1. La2Pd2PNO2 [P4mm, no. 99]: PBEsol+DMFT linear specific heat coefficient γ 4.520 mJ/(mol K²)
2. VHf2S2Se4 [C2, no. 5], on the lattice of SnHf2S2Se4: PBEsol+DMFT linear specific heat coefficient γ 56.961 mJ/(mol K²)
3. Ti4In, (010) thin film, about 8 Å thick ({001} on the underlying tetragonal axes), with Tl for the outermost In: PBEsol+DMFT linear specific heat coefficient γ 35.815 mJ/(mol K²)
4. Cr5Te [Cmmm, no. 65], at 8 GPa: PBEsol+DMFT linear specific heat coefficient γ 14.010 mJ/(mol K²)
5. HfTiMo2 [P4/mmm, no. 123]: PBEsol+DMFT linear specific heat coefficient γ 18.384 mJ/(mol K²)
6. CoCuSn2 [P-6m2, no. 187]: PBEsol+DMFT linear specific heat coefficient γ 8.952 mJ/(mol K²)
7. Hf3TiSe5Te3 [P3m1], +0.8% uniaxial strain along [1-100]: PBEsol+DMFT linear specific heat coefficient γ 5.29 mJ/(mol K²)
8. Co2Pd4Ni3 [C2/m, no. 12]: PBEsol+DMFT linear specific heat coefficient γ 235.62 mJ/(mol K²)
9. TiAg5 [P4/mmm], on the lattice of HfAg5: PBEsol+DMFT linear specific heat coefficient γ 16.074 mJ/(mol K²)
10. ZrIr2Co [C2/m, no. 12]: PBEsol+DMFT linear specific heat coefficient γ 11.888 mJ/(mol K²)
11. Cr2Al3 [P4_132, no. 213]: PBEsol+DMFT linear specific heat coefficient γ 12.160 mJ/(mol K²)
12. Sc3TiSn2N2 [P3m1, no. 156], +0.8% biaxial strain in the (0001) plane: PBEsol+DMFT linear specific heat coefficient γ 8.472 mJ/(mol K²)